First-principles data

* SnSe(010) (Cmcm)/WSe2(0001) (P6_3/mmc) interface: r2SCAN+rVV10 with HSE06 band edges hole barrier from SnSe into WSe2 0.682 eV, electron barrier from WSe2 into SnSe -0.244 eV
* monoclinic AuSc4AsTe2 (space group P2/m, monoclinic): r2SCAN unscreened intraband plasma energy 2.65 eV, minimum unscreened plasma energy over polarizations 2.38 eV, lowest plasmon frequency 15.60 eV, solar absorptance αs (opaque) 58 %, daylight transmittance of a 10 nm film 42 %, hyperbolic bandwidth 0.00 eV
* hexagonal Ga3Rh2RuZr3 (space group P-62m, hexagonal): r2SCAN modulus of the gallium nuclear quadrupole coupling e²Qq/h 20.3 MHz, highest Ga NQR frequency 10.3 MHz
* tetragonal SnCdCs2Te4 (space group I-42m, tetragonal): r2SCAN+rVV10 Pugh's ratio B/G 1.76, longitudinal speed of sound 2.49 km/s, speed of sound (transverse waves) 1.42 km/s, average elastic wave velocity vm 1.57 km/s, Debye temp. 138 K, κL,min 0.26 W/(m K)
* triclinic Cu2NiV3P6O24 (space group P1, triclinic): r2SCAN+U effective mass of holes at an angle of 3° to [111] 26 m_e
* tetragonal PbTl3Cl5 (space group P4_1, tetragonal): r2SCAN+rVV10 formation energy per atom -1.30 eV/atom
* CuCo4InSe8 (space group F-43m): r2SCAN conduction-band effective mass 0.62 m_e
* CaMgTl2Br5Cl (space group P1): r2SCAN formation energy per atom -1.74 eV/atom